Computed values

The (010) surface of BaBi2B4O10 in P21/c (ending in O (out of BaBO2) over half a plane of O, O, BaBO (out of BaBO2) and B, from the bulk band edges) was studied in HSE, where its surface ionisation energy equals 7.5 eV.

Within r²SCAN, substitutional Hg on the In site (site 3 of 4) in AlGa2In4P7 in #160 (site fraction 1/12) is found to have a lattice parameter a of 4.032 angstrom, a unit cell dimension c of 69.61 angstrom, an average bond length at the dopant site (4 nearest neighbors) of 2.513 angstrom and a relative variation of the volume per atom of -0.224 %.

LaRh2Ga2 in I4/mmm was studied in r²SCAN, where its unscreened free-carrier plasma energy ħω_p equals 4.52 eV, its smallest eigenvalue of the unscreened plasma frequency tensor equals 3.49 eV, its lowest plasmon excitation energy equals 13.78 eV, its −Re(ε)/Im(ε) at a wavelength of 633 nm equals 0.05, its solar absorptance of an opaque sample equals 41 % and its daylight transmittance of a 10 nm film equals 26 %.

CuAl in P4mm was studied in HSEsol+SOC, where its N(E) within ~0.2 eV of E_F equals 0.263 states/eV per atom.

Li on Ca's site in CaMg2Bi2 in P-3m1 was studied in r2SCAN+rVV10 with HSE06 band edges, where its (0/-) thermodynamic transition level above the valence band edge equals 0.01 eV and its (0/-) thermodynamic transition level below the conduction band edge equals 1.10 eV.

Cu3Au-type InPt3 was studied in PBEsol + SOC, where its root-mean-square Fermi velocity equals 0.35 ×10⁶ m/s, its ħω_ln equals 11 meV, its root-mean-square phonon energy ħω_2 weighted by electron–phonon coupling equals 12 meV, its λ⟨ω²⟩ equals 56 meV², its λ-weighted median phonon energy equals 11 meV and its maximum phonon energy equals 24 meV.

Within r²SCAN, spinel Rh2MgO4 in #227 is found to have a d_NN(Mg–O) of 2.00 angstrom and a d_NN(Rh–O) of 2.05 angstrom.

CuPd8Sb2 in #71 was studied in r²SCAN, where its calculated band gap in the presence of spin-orbit coupling equals 0.00 eV.

Within r2SCAN+rVV10, CsMgSbTe3 in Cmc21 is found to have a calculated smallest valence-to-conduction band separation at the same k-point of 0.88 eV and a calculated band gap in the presence of spin-orbit coupling of 0.67 eV.

Within DFT-LDA, W2TiHfC3 in #8 is found to have a calculated bandgap energy of 0.0 eV.

Ga on Al's site in amorphous Al3O3N was studied in HSE (remark: this method missed its lab check in oxides; a learned potential made the glass; only 3 of 6 sites gave a value; often inside a band), where its std. dev. over sites, vertical level vs. VBM, -1 → -2 equals 0.41 eV.

Sr3Au2In in P4/mmm was studied in r²SCAN, where its ε_2^inter(3 eV) equals 7.5 and its ε_2^inter(5 eV) equals 4.0.